Computed values

compound  space group  theory  result
Fe3Al3Si  R-3m  r²SCAN  unit cell volume (hexagonal axes) 260.7 Å³; number of formula units Z 3; volume per atom 12.41 Å³
Y-Ti-Au compound YTiAu₆  No. 1  r²SCAN  unit cell volume (8 atoms) 146.7 Å³
SrZn2Sb2  P-3m1  GGA-PBEsol  volume of the conventional unit cell (5 atoms) 132.3 Å³
Cu-Au-Zn compound Cu₂Au₁₂Zn₅  No. 12  r²SCAN  volume of the conventional unit cell 631.2 Å³; number of atoms in the cell 38